According to r2SCAN+rVV10, K2Hg3Br8 (C2/m) has a mean electron mass of 0.54 m_e. At the r2SCAN level, V3CP (Cmcm) shows an energy of formation of -0.8 eV/atom. According to r2SCAN, CaMgGa (Pmmn) has an absorption of a small sphere in water (400 to 700 nm) of 22 μm²/μm³ and an absorption of a small sphere in water (700 to 1350 nm) of 4.7 μm²/μm³. According to r2SCAN, ScPd2Sb (I4/mmm) has an electrons per atom (filled shells, Sb 5p) of 3.7 and a band centre from the Fermi level (filled shells, Sb 5p) of -4.13 eV. At the r2SCAN level, cubic Ba2BiTaO6 (Fm-3m) shows a lowest optical phonon at the zone centre (negative if imaginary) of -127.2 cm⁻¹. According to r2SCAN, Zr3PdZn2 (P4mm) has a mean interband ε2 from 800 to 2500 nm of 35. At the r2SCAN+U level, Sr3Cr2HfO9 (C2) shows an energy above hull of 33 meV/atom, a density of 6.35 g/cm³ and a formation energy with spin-orbit coupling of -2.991 eV/atom. At the Meep, on r2SCAN+rVV10 with the gap of HSE06 level, ordered In0.75Ga0.25Sb (P-43m) shows a wire-grid extinction ratio at 365 nm of 38.1 dB and a wire-grid transmittance at 365 nm of 60 %. According to AM05, the (110) facet of rocksalt ZrN (Fm-3m) (9.7 Å film) has a surface energy of 2.9 J/m2. According to r2SCAN with HSE06's shift, amorphous Ge50Sn10Te23S17 (remark: a learned potential made the glass; this method failed a lab check: Tauc gap, between like materials) has a calculated Tauc gap of 0.409 eV. At the r2SCAN+rVV10 with HSE06 band edges level, Ge on Sn's site in SnGeTe2 (R3m) (in the growth that favours it most) shows a formation energy with Fermi level in mid gap of 0.01 eV. At the r2SCAN level, Sr5AgIn4 (P4/mmm) shows a mean Bader charge (Sr) of 1.28 e, a mean Bader charge (Ag) of -1.29 e and a mean Bader charge (In) of -1.28 e. According to LDA, kyawthuite (BiSbO4) (C2/c) (remark: the highest of several in any direction) has a LO phonon at Γ of 737 cm⁻¹. At the r2SCAN level, Ag3ZnSn (P21/m) shows a field gradient Vzz (Zn) of 4.84 ×10²¹ V/m², a field gradient's asymmetry (Zn) of 0.02, a quadrupole coupling size (Zn) of 14.3 MHz, a highest NQR line (Zn) of 4.28 MHz, a field gradient Vzz (Sn) of -7.21 ×10²¹ V/m² and a field gradient's asymmetry (Sn) of 0.27. At the r2SCAN level, amorphous B18Co69Zr13 alloy (remark: a learned potential made the glass) shows a harmonic heat capacity (100 K) of 0.222 J/(g K), a harmonic heat capacity (150 K) of 0.304 J/(g K), a harmonic heat capacity (200 K) of 0.351 J/(g K), a harmonic heat capacity (250 K) of 0.381 J/(g K), a harmonic heat capacity (300 K) of 0.400 J/(g K) and a harmonic heat capacity (400 K) of 0.423 J/(g K). At the r2SCAN level, Y2CoCuGe4 (Amm2) shows an electrons per atom (filled shells, Ge 4s) of 1.4, a band centre from the Fermi level (filled shells, Ge 4s) of -9.13 eV, an electrons per atom (filled shells, Ge 4p) of 3.0 and a band centre from the Fermi level (filled shells, Ge 4p) of -3.55 eV. At the r2SCAN level, Rb2Y2NpO6 (C2/m) shows a sizes of spin moments (with spin-orbit coupling, Np) of 2.45 μB. At the LDA level, Ca2C3 (Pnnm) shows a calculated smallest direct gap of 1.856 eV. According to r2SCAN, ScSb on Ge(111) has an interface energy of 0.24 J/m². According to r2SCAN, Cr2NiRh6 (Fmmm) has a resistivity times mean free path along worst axis of 9.77 ×10⁻¹⁶ Ω m² and a spin polarisation of current of 3 %. At the r2SCAN with HSE06 band edges level, N on Sb's site in half-Heusler ScNiSb (F-43m) (in the growth that favours it most) shows a formation energy with Fermi level at valence band top (charge 0) of 5.57 eV, a formation energy with Fermi level at valence band top (charge -1) of 5.59 eV and a formation energy with Fermi level at valence band top (charge -2) of 5.99 eV. At the r2SCAN+rVV10 level, the (103) surface of SrSn2Se3 (Immm) (ending in SrSn2Se3 over SrSn2Se3, from the bulk band edges) shows a surface ionization energy of 3.8 eV. At the r2SCAN level, BaErCuS3 (Cmcm) shows an elastic constant (C44) of 15.5 GPa, an elastic constant (C55) of 36.6 GPa and an elastic constant (C66) of 46.2 GPa. According to r2SCAN, Hf4VIn3 (P4/mmm) has a largest spin moment within a sphere of 1.97 μB. At the r2SCAN level, ordered BaTe0.2S0.8 (C2/m) shows a r2SCAN gap without the coupling of 2.05 eV. According to r2SCAN, the (20-1) facet of NiTi2S4 (C2/m) (outermost layer S, subsurface Ti) has a surface energy of 0.5 J/m2. According to r2SCAN, Sc2VMoC4 (R-3m) has a volume of 11 Å³/atom. At the HSE06 level, KAgFeCl5 (C2/c) shows a sizes of the largest moments within atomic spheres (Fe) of 3.93 μB and a sizes of the largest moments within atomic spheres (Cl) of 0.14 μB. According to r2SCAN, Hf3Pd2CuAl3 (P-62m) has a resistivity times mean free path along worst axis of 41.2 ×10⁻¹⁶ Ω m². According to HSE06, Hf on In's site next to a vacancy of In in InGaZnO4 (P2/m) (an ordered alloy) (remark: the host may rearrange around Hf_In–v_In(+1); Hf_In–v_In can rearrange into a lower defect; the host may rearrange around v_In(0)) has a binding energy (positive if they attract) (Fermi level at the valence band's top) of 0.66 eV. According to r2SCAN, ScNiPdAu (I-4m2) has a field gradient Vzz (Sc) of -0.62 ×10²¹ V/m², a field gradient's asymmetry (Sc) of 0.00, a quadrupole coupling size (Sc) of 3.29 MHz, a highest NQR line (Sc) of 0.705 MHz, a field gradient Vzz (Ni) of 4.24 ×10²¹ V/m² and a field gradient's asymmetry (Ni) of 0.00. According to r2SCAN, Sr6ZnIn (I4/mmm) has a quadrupole coupling size (In) of 38.1 MHz and a highest NQR line (In) of 6.35 MHz.